Task: estimate the r2SCAN+rVV10 result for a film of cubic LuRh$_{2}$(111) on orthorhombic BeSiN$_{2}$(010).
Answer: shortest distance across 2.27 Å and interface dipole -0.31 eV

Q: What does DFT (r2SCAN) give for the (110) facet of ordered Sr$_{0.75}$Ca$_{0.25}$S [P4/mmm, No. 123] (8.8 Å film)?
A: The surface ionization energy is 4.8 eV.

Q: What does r2SCAN with HSE06 band edges give for a N-on-O substitution in RbZn$_{4}$(BO$_{3}$)$_{3}$ [P2/c, No. 13] (site 4g at 0.27 0.3 0.04, in the growth that favours it most)?
A: The formation energy with Fermi level in mid gap is 2.29 eV.

Task: estimate the DFT (r2SCAN) result for AgCd2AlS4 [I-42m].
Answer: refractive indices for light polarised (across c) 2.325 and refractive indices for light polarised (along c) 2.286

Task: estimate the r2SCAN+U+rVV10 result for HgCrCl$_{3}$ [R$\bar{3}$, No. 148].
Answer: electrons per atom (filled shells, Hg 5d) 10, band centre from the Fermi level (filled shells, Hg 5d) -5.63 eV, electrons per atom (filled shells, Cr 3d) 4.4, band centre from the Fermi level (filled shells, Cr 3d) -4.76 eV, electrons per atom (filled shells, Cl 3p) 5.4 and band centre from the Fermi level (filled shells, Cl 3p) -4.99 eV

Task: estimate the DFT (r2SCAN) result for the (101) facet of scheelite-type lithium scandium tetrafluoride (F-terminated, with Li beneath, from the bulk band edges).
Answer: surface ionization energy 9.7 eV

Q: What does DFT (PBEsol) give for In2ZrF6 [C2/m] (-2% uniaxial strain along [100])?
A: The lowest optical phonon at the zone centre (negative if imaginary) is 28.57 cm⁻¹, the mean electronic relative permittivity is 3.387 and the long-wavelength refractive index (mean over directions) is 1.840.

Q: What does DFT (LDA) give for Pb$_{3}$SnS$_{4}$ [Amm2, No. 38]?
A: The lowest optical phonon at the zone centre (negative if imaginary) is 31.58 cm⁻¹.

Task: estimate the r2SCAN+U result for PbCrO(BO$_{3}$) [Pnma, No. 62].
Answer: mean Bader basin volume (Pb) 23.6 Å³, mean Bader basin volume (Cr) 7.8 Å³, mean Bader basin volume (B) 1.7 Å³ and mean Bader basin volume (O) 13.1 Å³

Task: estimate the r2SCAN+U+rVV10 result for AgCoI$_{4}$ [I$\bar{4}$, No. 82].
Answer: site moments (Ag) -0.07 μB, site moments (Co) 2.51 μB and site moments (I) -0.06 μB

Q: What does DD-r2SCANH give for a neutral vacancy on the Mg sublattice (site 1 of 3) in Mg$_{5}$NiO$_{6}$ [C2/m, No. 12] (36-atom cell)?
A: The calculated gap between filled and empty levels is 0.000 eV, the net spin moment of the cell is 4 μB and the largest spin moment on one atom is 1.599 μB.

Q: What does r2SCAN+rVV10 give for Ba$_{3}$SbP [Cmmm, No. 65]?
A: The gap slope with pressure is -15.8 meV/GPa, the calculated gap slope with log volume is 0.46 eV, the calculated least direct gap slope with log volume is 0.46 eV and the hydrostatic bulk modulus is 29.1 GPa.

Task: estimate the DFT (r2SCAN) result for SrMg$_{2}$ZnGa [I4mm, No. 107].
Answer: width of hyperbolic range 0.00 eV and mean interband ε2 from 800 to 2500 nm 20

In experiments on undoped Ba5Nb4O15 (layered perovskite, P-3m1), the band gap is 3.85 eV.
Task: estimate the r2SCAN+D3(BJ)-ATM result for a Sc-on-Ba substitution (site 3 of 3) in hexagonal perovskite Ba$_{5}$Nb$_{4}$O$_{15}$ (1 in 5).
Answer: calculated widest gap near the Fermi level 2.874 eV and calculated gap between filled and empty levels 0.000 eV

Task: estimate the r2SCAN+rVV10 with HSE06 band edges result for P42/mnm TiO2(110) on P63/m Si3N4(11-20).
Answer: valence offset (film less substrate) 0.51 eV and conduction offset (film less substrate) -1.91 eV

Q: What does DFT (r2SCAN) give for ordered Mg$_{0.25}$Zn$_{0.75}$Ag [Pmm2, No. 25]?
A: The field gradient Vzz (Mg) is 0.95 ×10²¹ V/m², the field gradient's asymmetry (Mg) is 0.01, the quadrupole coupling size (Mg) is 4.55 MHz and the highest NQR line (Mg) is 1.36 MHz.

Q: What does r2SCAN with HSE06 band edges give for Mn on Y's site in scheelite-type YVO4 [I41/a]?
A: The emission width at 300 K (electron capture at charge 0) is 0.66 eV.

Q: What does DFT (r2SCAN) give for the (001) facet of CaNb(PO$_{4}$)$_{2}$ [C2/m, No. 12] (terminated by half a plane of Ca, with O beneath)?
A: The moment within spheres of topmost atoms (Nb) is 0.45 μB.

Task: estimate the DFT (r2SCAN) result for Zr$_{2}$TaPd [P4/mmm, No. 123].
Answer: nearest neighbours (Zr–Pd) 2.92 Å and nearest neighbours (Zr–Ta) 2.95 Å

Q: What does hybrid DFT (HSE06) give for Au$_{3}$CuAg$_{2}$ [C2/m, No. 12] (+3% uniaxial strain along [010])?
A: The calculated band gap is 0.0 eV.

Q: What does hybrid DFT (HSE06) give for La$_{3}$AuGa$_{2}$ [P4/mmm, No. 123]?
A: The energy of formation is -0.7 eV per atom.

Q: What does hybrid DFT (HSE06) give for NaBaLaBr$_{6}$ [P3, No. 143]?
A: The volume is 31 Å³ per atom.

Task: estimate the DFT (r2SCAN) result for WMo2Mn [F-43m].
Answer: lowest optical phonon at the zone centre (negative if imaginary) 129.3 cm⁻¹

Task: estimate the DFT (PBEsol) result for Cs4CaF5 [I4/m].
Answer: elastic constant C33 41.49 GPa, elastic constant C44 6.77 GPa, Poisson's ratio (Hill average) 0.271, longitudinal speed of sound in a polycrystal 2.568 km/s, transverse speed of sound in a polycrystal 1.440 km/s and elastic Debye temperature 157.0 K

Q: What does MACE-MPA-0 (machine-learned potential) give for Ta4GeP3 [C2]?
A: The volume is 16 Å³ per atom.

Task: estimate the r2SCAN+U result for CaCrSi2O6 [Pbca].
Answer: electron density of states mass 4.9 m_e, effective density of conduction states at 300 K 2.7e+20 per cm³, distance to the next conduction band of its spin 0.00 eV, hole mass 37 m_e, hole density of states mass 12 m_e and effective density of valence states at 300 K 1.1e+21 per cm³

Q: What does DFT (r2SCAN) give for Na3Y2US6 [C2/m]?
A: The electron mass (along b) is 0.49 m_e, the electron mass (along a) is 0.50 m_e and the electron mass (normal to the ab plane) is 0.73 m_e.

Task: estimate the DFT (r2SCAN) result for Ca$_{2}$Rh$_{5}$SnSi$_{2}$ [P4/mbm, No. 127].
Answer: unscreened plasma energy of free electrons 3.00 eV, least unscreened plasma energy over polarisations 2.00 eV, lowest plasmon 13.01 eV, plasmonic quality −ε1/ε2 at 633 nm 0.13, sunlight absorbed by an opaque piece 45 % and daylight through a 10 nm film 30 %

Task: estimate the r2SCAN+rVV10 result for CsPuCl$_{6}$ [P$\bar{3}$1c, No. 163] (remark: has imaginary modes; without LO-TO splitting).
Answer: top optical phonon 331 cm⁻¹

Q: What does DFT (r2SCAN) give for Ca$_{5}$Sn$_{3}$ [I4/mcm, No. 140]?
A: The sunlight absorbed by an opaque piece is 53 %, the daylight through a 10 nm film is 18 %, the width of hyperbolic range is 0.00 eV and the mean interband ε2 from 800 to 2500 nm is 7.3.

Task: estimate the DFT (r2SCAN) result for Pd$_{13}$In$_{2}$ [P$\bar{1}$, No. 2].
Answer: field gradient Vzz (In) 3.26 ×10²¹ V/m², field gradient's asymmetry (In) 0.61, quadrupole coupling size (In) 60.9 MHz and highest NQR line (In) 9.83 MHz

Q: What does r2SCAN+SOC give for mobile electrons in Zn$_{3}$BeSe$_{4}$ [P$\bar{4}$3m, No. 215]?
A: The highest power factor over relaxation time (300 K) is 1.6 ×10¹⁰ W/(m K² s), the highest power factor over relaxation time (600 K) is 4.4 ×10¹⁰ W/(m K² s) and the highest power factor over relaxation time (900 K) is 7.9 ×10¹⁰ W/(m K² s).